We ran DFT (PBEsol) on Al$_{5}$InAs$_{3}$P$_{3}$ [No. 156] and found that its aggregate shear-wave velocity V$_{S}$ is 3.354 km s⁻¹ and its Debye temperature (elastic) is 394.4 K.
When SrRh<sub>2</sub>SiGe [Cm] is calculated with MACE-MPA-0 (machine-learned potential), the aggregate shear-wave velocity V$_{S}$ is 2.638 km s⁻¹ and the Debye temperature (elastic) is 326.1 K.
When OsPSb [No. 31] is calculated with DFT (PBEsol), the aggregate shear-wave velocity V$_{S}$ is 3.314 km s⁻¹ and the Debye temperature (elastic) is 418.6 K.
When Cd$_{4}$K$_{2}$RbCsAs$_{4}$ [No. 12] is calculated with r2SCAN meta-GGA, the aggregate shear-wave velocity V$_{S}$ is 2.035 km s⁻¹ and the Debye temperature (elastic) is 211.9 K.
When SnTi$_{2}$GeO$_{8}$ [No. 65] is calculated with r2SCAN meta-GGA, the aggregate shear-wave velocity V$_{S}$ is 4.703 km s⁻¹ and the Debye temperature (elastic) is 709.9 K.
We ran EAM (force field) on NiPtCu8 [P4/m] and found that its aggregate shear-wave velocity V$_{S}$ is 2.355 km s⁻¹ and its Debye temperature (elastic) is 346.4 K.
When BiLi$_{2}$Rb$_{4}$Sb [No. 38] is calculated with HSEsol, the aggregate shear-wave velocity V$_{S}$ is 1.412 km s⁻¹ and the Debye temperature (elastic) is 138.0 K.
We ran MACE-MPA-0 (machine-learned potential) on In$_{5}$As$_{4}$P [No. 44] and found that its aggregate shear-wave velocity V$_{S}$ is 2.073 km s⁻¹ and its Debye temperature (elastic) is 225.0 K.